Calculated properties

At the r2SCAN+rVV10 level, Sr3Pt4Sb4 (Immm) shows an interband ε2 (0.5 eV) of 35, an interband ε2 (0.75 eV) of 25, an interband ε2 (1 eV) of 14, an interband ε2 (1.25 eV) of 14, an interband ε2 (1.5 eV) of 15 and an interband ε2 (2 eV) of 9.1.
According to r2SCAN meta-GGA, AuInPtRh (Pmmm, orthorhombic) has an interband ε2 (3 eV) of 13 and an interband ε2 (5 eV) of 6.7.
At the r2SCAN meta-GGA level, Pd2TiZn (Fm-3m, cubic) shows an interband ε2 (0.5 eV) of 77, an interband ε2 (0.75 eV) of 58, an interband ε2 (1 eV) of 18, an interband ε2 (1.25 eV) of 20, an interband ε2 (1.5 eV) of 17 and an interband ε2 (2 eV) of 18.
At the r2SCAN+U level, Ge3Mn3O15Sr4 (P63/m, hexagonal) shows an interband ε2 (0.5 eV) of 4.8, an interband ε2 (0.75 eV) of 0.04, an interband ε2 (1 eV) of 0.00, an interband ε2 (1.25 eV) of 0.12, an interband ε2 (1.5 eV) of 0.46 and an interband ε2 (2 eV) of 0.71.
According to r2SCAN meta-GGA, TaV5 (P63/mmc, hexagonal) has an interband ε2 (0.5 eV) of 80, an interband ε2 (0.75 eV) of 54, an interband ε2 (1 eV) of 45, an interband ε2 (1.25 eV) of 41, an interband ε2 (1.5 eV) of 43 and an interband ε2 (2 eV) of 42.
At the r2SCAN meta-GGA level, Ta3Rh4Pd (Pmma) shows an interband ε2 (0.5 eV) of 106, an interband ε2 (0.75 eV) of 88, an interband ε2 (1 eV) of 51, an interband ε2 (1.25 eV) of 42, an interband ε2 (1.5 eV) of 32 and an interband ε2 (2 eV) of 28.
At the r2SCAN meta-GGA level, MgZn4Al (Immm) shows an interband ε2 (0.5 eV) of 52, an interband ε2 (0.75 eV) of 36, an interband ε2 (1 eV) of 38, an interband ε2 (1.25 eV) of 38, an interband ε2 (1.5 eV) of 38 and an interband ε2 (2 eV) of 27.
At the r2SCAN meta-GGA level, CaGa4Sc2 (Immm, orthorhombic) shows an interband ε2 (3 eV) of 10 and an interband ε2 (5 eV) of 9.0.
According to r2SCAN meta-GGA, HfN5Ti5 (C2/m, monoclinic) has an interband ε2 (3 eV) of 6.1 and an interband ε2 (5 eV) of 6.6.
According to r2SCAN meta-GGA, La2Pd4ZnSb3 (P-4m2) has an interband ε2 (0.5 eV) of 75, an interband ε2 (0.75 eV) of 34, an interband ε2 (1 eV) of 19, an interband ε2 (1.25 eV) of 18, an interband ε2 (1.5 eV) of 15 and an interband ε2 (2 eV) of 14.
According to r2SCAN meta-GGA, CoSi2Sr (Cmcm, orthorhombic) has an interband ε2 (0.5 eV) of 34, an interband ε2 (0.75 eV) of 34, an interband ε2 (1 eV) of 23, an interband ε2 (1.25 eV) of 21, an interband ε2 (1.5 eV) of 15 and an interband ε2 (2 eV) of 9.3.
At the r2SCAN meta-GGA level, MgHfCu2 (P4/mmm) shows an interband ε2 (0.5 eV) of 33, an interband ε2 (0.75 eV) of 26, an interband ε2 (1 eV) of 23, an interband ε2 (1.25 eV) of 23, an interband ε2 (1.5 eV) of 27 and an interband ε2 (2 eV) of 12.
At the r2SCAN meta-GGA level, Fe3Ir (Fm-3m) shows an interband ε2 (0.5 eV) of 47, an interband ε2 (0.75 eV) of 51, an interband ε2 (1 eV) of 31, an interband ε2 (1.25 eV) of 32, an interband ε2 (1.5 eV) of 30 and an interband ε2 (2 eV) of 23.
At the r2SCAN meta-GGA level, Ge2SSc3 (Immm, orthorhombic) shows an interband ε2 (3 eV) of 11 and an interband ε2 (5 eV) of 6.3.
At the r2SCAN meta-GGA level, Pd2ScSi (Cmcm, orthorhombic) shows an interband ε2 (0.5 eV) of 25, an interband ε2 (0.75 eV) of 31, an interband ε2 (1 eV) of 28, an interband ε2 (1.25 eV) of 22, an interband ε2 (1.5 eV) of 23 and an interband ε2 (2 eV) of 18.
According to r2SCAN meta-GGA, AlCuPd2Sc4 (R-3m, rhombohedral) has an interband ε2 (0.5 eV) of 133, an interband ε2 (0.75 eV) of 48, an interband ε2 (1 eV) of 18, an interband ε2 (1.25 eV) of 10, an interband ε2 (1.5 eV) of 7.8 and an interband ε2 (2 eV) of 8.4.
According to r2SCAN+rVV10, BiLa4PTe2 (P2/m, monoclinic) has an interband ε2 (3 eV) of 8.3 and an interband ε2 (5 eV) of 8.7.
At the r2SCAN meta-GGA level, Zr2AuZn (P4/mmm) shows an interband ε2 (3 eV) of 10 and an interband ε2 (5 eV) of 7.9.
According to r2SCAN meta-GGA, As3CaRh4Sr2 (P-4m2, tetragonal) has an interband ε2 (0.5 eV) of 41, an interband ε2 (0.75 eV) of 38, an interband ε2 (1 eV) of 31, an interband ε2 (1.25 eV) of 20, an interband ε2 (1.5 eV) of 14 and an interband ε2 (2 eV) of 15.
According to r2SCAN meta-GGA, Nb3Se2Ta (C2/m, monoclinic) has an interband ε2 (3 eV) of 15 and an interband ε2 (5 eV) of 11.
According to r2SCAN meta-GGA, Ba2GaIn3Pd4 (P-4m2, tetragonal) has an interband ε2 (3 eV) of 6.6 and an interband ε2 (5 eV) of 4.1.
At the r2SCAN meta-GGA level, Ta5Ru6Sb (Immm) shows an interband ε2 (3 eV) of 27 and an interband ε2 (5 eV) of 16.
At the r2SCAN meta-GGA level, PdAu2Zn (P4/mmm) shows an interband ε2 (0.5 eV) of 90, an interband ε2 (0.75 eV) of 37, an interband ε2 (1 eV) of 36, an interband ε2 (1.25 eV) of 33, an interband ε2 (1.5 eV) of 30 and an interband ε2 (2 eV) of 21.
At the r2SCAN meta-GGA level, YMnRuC2 (I-4m2) shows an interband ε2 (3 eV) of 14 and an interband ε2 (5 eV) of 9.5.